Q: What does DFT-r2SCAN give for Y<sub>2</sub>TiNb<sub>3</sub>Ge<sub>4</sub> (space group C222, orthorhombic)?
A: The cell volume (20 atoms) is 387.7 Å³ and the volume per atom is 19.39 Å³.

Task: estimate the r2SCAN+U result for MgCdFe<sub>4</sub>O<sub>8</sub> (space group R3m, rhombohedral).
Answer: cell volume (hexagonal axes) 472.5 Å³ and number of formula units Z 3

Q: What does SevenNet-0+D3(BJ) (machine-learned potential) give for Sc<sub>2</sub>ZrSiO<sub>7</sub> (space group Cmc2<sub>1</sub>, orthorhombic)?
A: The conventional cell volume is 492.2 Å³ and the number of formula units Z is 4.

Task: estimate the DFT-HSE06 result for MoPt<sub>3</sub> (space group R-3m, rhombohedral).
Answer: cell volume V (hexagonal axes, 12 atoms) 181.1 Å³

Q: What does EAM (force field) give for NiCu5 (space group C2/m)?
A: The unit cell volume is 141.1 Å³ and the number of formula units Z is 2.

Task: estimate the DFT-r2SCAN result for TaMnAl<sub>2</sub> (space group P4mm, tetragonal).
Answer: cell volume V (4 atoms) 57.68 Å³

Task: estimate the DFT-r2SCAN result for CdSiAsP (space group I2<sub>1</sub>2<sub>1</sub>2<sub>1</sub>, orthorhombic).
Answer: volume of the unit cell (Z = 4) 360.0 Å³

Q: What does DFT-PBE give for LiBa<sub>2</sub>AlGe<sub>2</sub> (space group P-4m2, tetragonal)?
A: The unit cell volume (6 atoms) is 162.3 Å³.

Q: What does DFT-HSE06 give for SrThBr<sub>6</sub> (space group R-3, rhombohedral)?
A: The cell volume (hexagonal axes, Z = 3) is 948.6 Å³.

Task: estimate the r2SCAN+U result for LiCoBr<sub>2</sub>F (space group P2<sub>1</sub>/m, monoclinic).
Answer: unit cell volume (80 atoms) 1546 Å³

Q: What does r2SCAN+rVV10 give for CsBe<sub>2</sub>SbBr<sub>8</sub> (space group R-3, rhombohedral)?
A: The cell volume (hexagonal axes, 36 atoms) is 1068 Å³.

Task: estimate the DFT-r2SCAN result for CaAsP2 (space group P-1).
Answer: unit-cell volume (Z = 2) 170.7 Å³